RbMgI3 (rubidium magnesium iodide) in Pnma by r2SCAN+rVV10 -> rms vibrational amplitude of I in the a direction at 298 K 0.146 Å, √⟨u_b²⟩ of I at 298 K 0.140 Å, rms vibrational amplitude of iodine in the c direction at 298 K 0.141 Å
WRuCu2 in I-4m2 by HSE12s -> calculated E_g 0.00 eV
low-temperature 4H-strontium manganite, calculated at 600 K by r2SCAN+U -> median mean free path Λ of thermal energy carriers 1.4 nm, median group speed of heat-conducting phonon modes 2.5 km s⁻¹, median phonon lifetime (heat-carrying modes) 0.66 ps
Ra4Cu2O4IBr in P2/m by r2SCAN+rVV10 -> zz component of the I electric-field-gradient tensor in its principal axis system 4.55 ×10²¹ V/m², asymmetry parameter η of the I EFG tensor 0.17, magnitude of e²qQ/h at the I site 75.8 MHz, highest nuclear quadrupole resonance frequency of iodine 22.6 MHz, zz component of the Br electric-field-gradient tensor in its principal axis system 3.86 ×10²¹ V/m², asymmetry parameter η of the Br EFG tensor 0.18